| crystal | symmetry | theory | result |
|---|---|---|---|
| MgLaAg2Al | No. 119 | PBEsol | volume of the conventional unit cell (Z = 2) 220.2 Å³ |
| LaPd4Zn | Cmmm | MACE-MPA-0 (machine-learned potential) | volume of the conventional unit cell 223.4 Å³; number of formula units Z 2 |
| Hg3Cd2Te5 | P3221 | r2SCAN+rVV10 | volume of the conventional unit cell (30 atoms) 924.6 Å³; volume per atom 30.82 Å³ |
| beta-brass (CuZn) | Pm-3m | r2SCAN | volume of the conventional unit cell 24.88 Å³; number of atoms in the cell 2; volume per atom 12.44 Å³ |
| Rh3Sn | No. 69 | HSE12 | volume of the conventional unit cell 237.4 Å³; number of atoms in the cell 16; volume per atom 14.84 Å³ |
| ScTiBiAlO6 | No. 146 | SevenNet-0 (machine-learned potential) | volume of the conventional unit cell (hexagonal axes, 30 atoms) 352.2 Å³ |
| Na5Sn2 | R-3m | r2SCAN | volume of the conventional unit cell (hexagonal axes) 563.9 Å³; number of atoms in the cell 21; volume per atom 26.85 Å³ |
| InBPAs | R3m | PBE+D3(BJ) | volume of the conventional unit cell (hexagonal axes, Z = 3) 235.1 Å³ |
| yttrium sesquiselenide | No. 166 | r2SCAN+D4 | volume of the conventional unit cell (hexagonal axes, Z = 3) 430.7 Å³ |
| Cd4MgZnS6 | P1 | r2SCAN | volume of the conventional unit cell (Z = 1) 286.2 Å³; volume per atom 23.85 Å³ |
| hexagonal cerous oxide | - | HSE06+D3 | volume of the conventional unit cell (5 atoms) 76.25 Å³ |
| AgCuAsO4 | No. 82 | r2SCAN | volume of the conventional unit cell (14 atoms) 189.2 Å³ |
| Hf2TiTe9 | No. 2 | rVV10 | volume of the conventional unit cell (24 atoms) 712.2 Å³ |
| Cu4ZrS4 | I-42m | PBEsol | volume of the conventional unit cell (18 atoms) 321.0 Å³; volume per atom 17.84 Å³ |
| ScAlRh2 | No. 225 | HSE06 | volume of the conventional unit cell (Z = 4) 234.9 Å³; volume per atom 14.68 Å³ |
| Ta3Ru5 | Cmmm | r2SCAN | volume of the conventional unit cell (16 atoms) 242.9 Å³ |
| Rb5CuCl6 | No. 12 | r2SCAN+rVV10 | volume of the conventional unit cell 797.5 Å³; number of atoms in the cell 24 |
| NbSi7C8 | No. 156 | SevenNet-l3i5 (machine-learned potential) | volume of the conventional unit cell (16 atoms) 174.8 Å³; volume per atom 10.92 Å³ |
| Sr5Rh2Ag | I4/mcm | r2SCAN | volume of the conventional unit cell 1014 Å³; number of atoms in the cell 32; volume per atom 31.70 Å³ |
| lithium iron arsenide | No. 189 | PBE | volume of the conventional unit cell (9 atoms) 131.5 Å³ |
| palladium monotelluride | No. 160 | MACE-MPA-0 (machine-learned potential) | volume of the conventional unit cell (hexagonal axes, 18 atoms) 418.8 Å³ |
| Tl2O | R-3m | PBE+D3(BJ) | volume of the conventional unit cell (hexagonal axes, Z = 6) 414.0 Å³ |
| Pt3TeSe3 | No. 160 | vdW-DF3-opt2 | volume of the conventional unit cell (hexagonal axes) 438.5 Å³; number of formula units Z 3 |
| Ga5AlP2NAs3 | No. 6 | PBEsol | volume of the conventional unit cell 236.3 Å³; number of formula units Z 1; volume per atom 19.69 Å³ |